Crystal, Space group, Method, Conventional cell volume (Z = 1) [Å³]
La5YAg4, "P4/mmm, No. 123", r²SCAN, 294.0